## monoclinic CePd2Sn2 in P21/m, no. 11
DFT-r2SCAN results
free-carrier plasma frequency: 3.89 eV
rms electron group velocity at E_F: 4.75 ×10⁵ m/s
ρ_0λ product: 16.2 ×10⁻¹⁶ Ω m²
minimum plasma frequency: 3.24 eV
highest plasma frequency ω_p in any direction: 4.51 eV
electrical resistivity times electron mean free path (ρ·λ) for transport along the best axis: 12.1 ×10⁻¹⁶ Ω m²